Formula & Space group & Theory & Result \\
\hline
monoclinic WCa$_{3}$O$_{6}$ & P2$_{1}$/c & r²SCAN & square root of the per-axis mean-square displacement (MSD) of Ca at 0 K 0.048 angstrom; square root of the per-axis mean-square displacement (MSD) of W at 0 K 0.027 angstrom; square root of the per-axis mean-square displacement (MSD) of O at 0 K 0.059 angstrom \\
orthorhombic IrDySi & Pnma & r²SCAN & square root of the per-axis mean-square displacement (MSD) of Dy at 0 K 0.032 angstrom; square root of the per-axis mean-square displacement (MSD) of Ir at 0 K 0.030 angstrom; square root of the per-axis mean-square displacement (MSD) of Si at 0 K 0.047 angstrom \\